Calculated properties

| formula | symmetry | case | theory | remark | ω_max(Γ) [cm^-1] |
|---|---|---|---|---|---|
| L12 Pd₃Sn | No. 221 | -0.75% (111) biaxial strain | r2SCAN | without LO-TO splitting | 207 |
| ordered In₀.₅Ga₀.₅Sb | No. 115 | - | SOGGA | without LO-TO splitting | 209 |
| Ga2Al2P3Bi | P3m1 | - | PBEsol | without LO-TO splitting | 421 |
| Bi₃S₃O₂ | No. 139 | - | HSE06+D3(BJ) | without LO-TO splitting | 560 |
| TlSbBr₆ | No. 12 | - | r2SCAN | without LO-TO splitting | 235 |
| La₂GeWO₈ | No. 82 | - | r2SCAN | without LO-TO splitting | 932 |
| KScSe₂ | No. 164 | - | r2SCAN | without LO-TO splitting | 288 |
| HfC | No. 225 | lattice fixed to that of TiC | PBEsol | without LO-TO splitting | 650 |
| Co₂MnSe₄ | No. 12 | - | r2SCAN | without LO-TO splitting | 256 |
| PbZn₄SeTe₄ | No. 160 | - | HSE06 | without LO-TO splitting | 203 |
| CaCrO(AsO4) | C2/c | - | r2SCAN+U | without LO-TO splitting | 870 |
| BeCdSi₂Bi₄ | No. 82 | - | r2SCAN | without LO-TO splitting | 403 |